First-principles data

At the HSE06+D3 level, TmBiTe3 in R3m shows a unit cell volume (hexagonal axes) of 472.7 Å³ and a number of atoms in the cell of 15.
At the r2SCAN level, Zr3NbC in C2/m shows a unit cell volume (Z = 4) of 371.4 Å³.